crystal; space group; system; theory; result
Mg2 Pd3 Sb3 Ta1; Cc; 121Sb Mössbauer spectrum; r2SCAN meta-GGA; average Mössbauer isomer shift (IS) referenced to InSb 1.88 mm/s
Cl7 Cs3 Os1; P4/mbm; 189Os Mössbauer spectrum; r2SCAN+rVV10; δ(Os) relative to the ¹⁸⁹Ir source 0.95 mm/s
Br3 Rb1 V1; P63/mmc; -; PBEsol with ACBN0's U's; average p-shell U value of the most electronegative anion from the ACBN0 functional 5.6 eV
γ-H4NI; -; -; DFT-LDA; min. optical phonon freq. at Γ (imag. as negative) 56.54 cm⁻¹
C11H15ClN4O2; P-1; -; r2SCAN+rVV10; "mean atoms-in-molecules (AIM) charge on C 0.38 e; mean atoms-in-molecules (AIM) charge on H 0.03 e; mean atoms-in-molecules (AIM) charge on O -0.50 e; mean atoms-in-molecules (AIM) charge on N -0.87 e; mean atoms-in-molecules (AIM) charge on Cl -0.18 e"
Al2 Co3 Ni1 Pt4; Amm2; -; HSE06 hybrid DFT; magnetic moment per atom 0.74 Bohr magnetons per atom
Ag3 Pd1 Sc4; P4/mmm; -; PET-OMAD-S (machine-learned potential); min. optical phonon freq. at Γ (imag. as negative) 60.96 cm⁻¹
Mg4 O9 Sb2; P-3c1; -; HSE06 hybrid DFT; computed energy gap 4.82 eV
SrPt2Al5; Immm; -; r2SCAN meta-GGA; cell volume per atom 19.0 Å^3/atom
Bi2 Mg1 S4(100) surface; C2/m; Bi-terminated, with S beneath, from the bulk band edges; r2SCAN meta-GGA; surface ionisation energy 4.40 eV
Al2 Au3 Sr3; Cmcm; -; r2SCAN meta-GGA; "position of the reflectivity dip 460 nm; reflectivity at the bottom of the spectral dip 52 %"
As4 Cd1 Ge2 Mg1; I-4; -; HSE06 + spin-orbit coupling; "intrinsic Seebeck coefficient at 600 K -620 μV K⁻¹; intrinsic Seebeck coefficient at 900 K -410 μV K⁻¹"
I6 K2 Rb3 Tl1; C2/m; -; r2SCAN+rVV10; "hull distance 6 meV atom⁻¹; crystal binding energy relative to isolated atoms 2.82 eV per atom; D_calc 3.95 g/cm^3; spin-orbit-corrected formation energy per atom -1.508 eV per atom"
PbZn2O4; Imma; (121) surface; r2SCAN meta-GGA; surface energy 1.04 J/m^2
As1 Ca4 P2; I-42d; -; r2SCAN meta-GGA; cell volume per atom 24.2 Å^3/atom
CaCoTe2O8; Cmmm; -; r2SCAN+U; "mh* along c 2.6 m0; b-axis hole effective mass 9.0 m0; hole effective mass along a 10 m0"
Mg (elemental magnesium); I4/mmm; -; r2SCAN meta-GGA; "Drude plasma energy ħΩ_p 8.18 eV; vF,rms 12.1 ×10⁵ m/s; ρλ 9.29 ×10⁻¹⁶ Ω m²; lowest plasma frequency ωp 7.87 eV; ħω_p (max) 8.33 eV; figure of merit ρλ along the optimal transport axis 9.05 ×10⁻¹⁶ Ω m²"
NiS6F2; C2/m; -; r2SCAN+rVV10; "Ni 3d electron count per atom (filled states) 8.3; occupied Ni 3d band center relative to the valence band maximum -2.73 eV; S 3p electron count per atom (filled states) 3.7; occupied S 3p band center relative to the valence band maximum -3.88 eV; F 2p electron count per atom (filled states) 5.7; occupied F 2p band center relative to the valence band maximum -3.83 eV"
Al2 Mg1 Sb2 Te2 Zn1; P21; -; r2SCAN meta-GGA; "D_calc 4.40 g/cm^3; formation energy with respect to competing phases 35 meV atom⁻¹; crystal binding energy relative to isolated atoms 3.01 eV per atom"
C7H8ClNO3S; Cc; -; r2SCAN+rVV10; "C 2p electron count per atom (filled states) 2.8; occupied C 2p band center relative to the valence band maximum -4.41 eV; H 1s electron count per atom (filled states) 0.6; occupied H 1s band center relative to the valence band maximum -5.56 eV; O 2p electron count per atom (filled states) 4.9; occupied O 2p band center relative to the valence band maximum -2.63 eV"
pyrochlore calcium pyroantimonate; -; -; HSE06 + spin-orbit coupling; undoped Seebeck coefficient at 900 K in the density-of-states scattering model -759 μV K⁻¹
ZrGe on AlGaSb2(001); -; -; r2SCAN meta-GGA; interface energy 0.79 J/m^2
Ir1 O6 Ru1 Sr1; P312; at 300 K; r2SCAN meta-GGA; "lattice component of thermal conductivity (κl) 5.8 W/m-K; phonon thermal conductivity of the isotopically pure crystal 5.8 W/m-K; lattice thermal conductivity at a grain size of 100 nm 4.2 W/m-K; lattice thermal diffusivity 2.5 mm²/s; CV 2.29 MJ/(m³ K); Cv-weighted anharmonic phonon linewidth as % of frequency 1.7"
monoclinic ZrO2; P21/c; -; r2SCAN meta-GGA; "stiffness coefficient c11 320 GPa; stiffness coefficient c12 175 GPa; stiffness coefficient c13 88.5 GPa; stiffness coefficient c22 397 GPa; stiffness coefficient c23 165 GPa; stiffness coefficient c33 250 GPa"